DFT results

According to r2SCAN, of the electrons alone, at long wavelengths, NbP$_{5}$O$_{15}$ (space group C2) has an optical index n of 1.692 and an optical anisotropy Δn of 0.064. At the r2SCAN level, Tb$_{4}$MgO$_{4}$Cl$_{6}$ (space group P-3m1) (remark: 4f moments left out) shows a net magnetic moment μ of 0.0 μ_B/atom. At the PBE0 level, potassium monofluorocarbonate (space group Cm) shows a calculated E$_{g}$ (direct) of 7.88 eV, a mass per unit volume of 2.09 g cm⁻³ and an energy relative to the most stable decomposition products of 22 meV per atom. According to r2SCAN, MnPtP (space group Pnma) has a cell volume per atom of 15 A^3/atom.